| Formula | Symmetry | Theory | Bulk modulus in the Reuss approximation at room temperature from the r2SCAN meta-GGA [GPa] |
|---|---|---|---|
| TbB₃O₆ | C2/c | r2SCAN, Reuss's bound at 300 K | 111.1 |